Computed values

We ran r2SCAN on Y6Mg23Sn (Fm-3m, No. 225) and found that its CIE 1976 lightness is 85, its CIE a* is -1, its b* coordinate in CIELAB colour space is -1 and its C*_ab is 2.
We ran r2SCAN on SrIrIn4 (Cmcm, No. 63) and found that its CIE 1976 lightness is 83, its CIE a* is 0.00, its b* coordinate in CIELAB colour space is 4 and its C*_ab is 4.
When HfZr2Rh2CuAl3 (Amm2) is calculated with r2SCAN, the CIE 1976 lightness is 80, the CIE a* is -1, the b* coordinate in CIELAB colour space is 2 and the C*_ab is 2.
We ran r2SCAN on CaY2ScS4 (P2/m, No. 10) and found that its CIE 1976 lightness is 79, its CIE a* is 0.00, its b* coordinate in CIELAB colour space is 77 and its C*_ab is 77.
We ran r2SCAN on Ti9W4Co (P63/mmc, No. 194) and found that its CIE 1976 lightness is 80, its CIE a* is -1, its b* coordinate in CIELAB colour space is 2 and its C*_ab is 3.
We ran r2SCAN on CaMg4Au2 (P42/mnm, No. 136) and found that its CIE 1976 lightness is 91, its CIE a* is -2, its b* coordinate in CIELAB colour space is 2 and its C*_ab is 3.
We ran r2SCAN on HfCuSi (Pnma, No. 62) and found that its CIE 1976 lightness is 76, its CIE a* is -2, its b* coordinate in CIELAB colour space is 4 and its C*_ab is 4.
When Li2Pd (P6/mmm, No. 191) is calculated with r2SCAN, the CIE 1976 lightness is 83, the CIE a* is -4, the b* coordinate in CIELAB colour space is 0.00 and the C*_ab is 4.
We ran r2SCAN+rVV10 on Cs2Ag2Br5 (P4/mmm) and found that its CIE 1976 lightness is 27, its CIE a* is 10, its b* coordinate in CIELAB colour space is -7 and its C*_ab is 12.
We ran r2SCAN on MgPd4Sn5 (C2/m, No. 12) and found that its CIE 1976 lightness is 84, its CIE a* is -1, its b* coordinate in CIELAB colour space is 5 and its C*_ab is 5.
We ran r2SCAN on Zr3MoAl8 (R3m) and found that its CIE 1976 lightness is 78, its CIE a* is 1, its b* coordinate in CIELAB colour space is 0.00 and its C*_ab is 1.
When Y2ZnGa (P4/mmm, No. 123) is calculated with r2SCAN, the CIE 1976 lightness is 79, the CIE a* is 3, the b* coordinate in CIELAB colour space is 0.00 and the C*_ab is 3.
We ran r2SCAN on Dy4Co3Ga16 (P4/mmm) and found that its CIE 1976 lightness is 80, its CIE a* is 0.00, its b* coordinate in CIELAB colour space is 0.00 and its C*_ab is 0.00.
When Ta4VRu3 (Pmmm, No. 47) is calculated with r2SCAN, the CIE 1976 lightness is 80, the CIE a* is 1, the b* coordinate in CIELAB colour space is 1 and the C*_ab is 2.
When La2Pt4ZnAs3 (P-4m2, No. 115) is calculated with r2SCAN, the CIE 1976 lightness is 73, the CIE a* is 2, the b* coordinate in CIELAB colour space is 1 and the C*_ab is 2.
We ran r2SCAN on Ca4MgGa2 (R-3m, No. 166) and found that its CIE 1976 lightness is 74, its CIE a* is 4, its b* coordinate in CIELAB colour space is -10 and its C*_ab is 11.
When Mg3Au12In (P4/mmm, No. 123) is calculated with r2SCAN, the CIE 1976 lightness is 84, the CIE a* is 7, the b* coordinate in CIELAB colour space is 6 and the C*_ab is 9.
When LaPdSb (P63/mmc) is calculated with r2SCAN+rVV10, the CIE 1976 lightness is 72, the CIE a* is 8, the b* coordinate in CIELAB colour space is 1 and the C*_ab is 8.
We ran r2SCAN on Mg3AuSn (Pmma, No. 51) and found that its CIE 1976 lightness is 89, its CIE a* is -2, its b* coordinate in CIELAB colour space is -2 and its C*_ab is 3.
When PdAg3 (I4/mmm, No. 139) is calculated with r2SCAN, the CIE 1976 lightness is 80, the CIE a* is 3, the b* coordinate in CIELAB colour space is 6 and the C*_ab is 6.
We ran r2SCAN on CuAu2Zn (P4/mmm, No. 123) and found that its CIE 1976 lightness is 85, its CIE a* is 10, its b* coordinate in CIELAB colour space is 12 and its C*_ab is 16.
When Sc3Hf4ZrN8 (R-3m, No. 166) is calculated with r2SCAN, the CIE 1976 lightness is 95, the CIE a* is -17, the b* coordinate in CIELAB colour space is 57 and the C*_ab is 60.
When fluorite-type niobium dihydride is calculated with r2SCAN, the CIE 1976 lightness is 74, the CIE a* is 2, the b* coordinate in CIELAB colour space is -6 and the C*_ab is 6.
When lanthanum monotelluride (P63/mmc, No. 194) is calculated with r2SCAN+rVV10, the CIE 1976 lightness is 47, the CIE a* is 4, the b* coordinate in CIELAB colour space is -14 and the C*_ab is 15.
We ran r2SCAN on Hf2TaAl (P4/mmm, No. 123) and found that its CIE 1976 lightness is 79, its CIE a* is 0.00, its b* coordinate in CIELAB colour space is 0.00 and its C*_ab is 0.00.
When Rh4Ga3Si (I4/mmm, No. 139) is calculated with r2SCAN, the CIE 1976 lightness is 75, the CIE a* is 1, the b* coordinate in CIELAB colour space is 2 and the C*_ab is 2.
We ran r2SCAN on TiNiCu2 (F-43m, No. 216) and found that its CIE 1976 lightness is 79, its CIE a* is 3, its b* coordinate in CIELAB colour space is 5 and its C*_ab is 6.
When Ti4C2O (C2/m, No. 12) is calculated with r2SCAN, the CIE 1976 lightness is 74, the CIE a* is 4, the b* coordinate in CIELAB colour space is 8 and the C*_ab is 9.
When Cu3Zn2Al (Cmmm) is calculated with r2SCAN, the CIE 1976 lightness is 76, the CIE a* is -3, the b* coordinate in CIELAB colour space is -8 and the C*_ab is 9.
When HfTaGa6 (P4/mmm) is calculated with r2SCAN, the CIE 1976 lightness is 79, the CIE a* is -1, the b* coordinate in CIELAB colour space is -6 and the C*_ab is 6.
We ran r2SCAN on Zr2Fe12P7 (P-6, No. 174) and found that its CIE 1976 lightness is 77, its CIE a* is 1, its b* coordinate in CIELAB colour space is 2 and its C*_ab is 2.
When TiVMn2 (Fm-3m) is calculated with r2SCAN, the CIE 1976 lightness is 77, the CIE a* is -1, the b* coordinate in CIELAB colour space is 3 and the C*_ab is 3.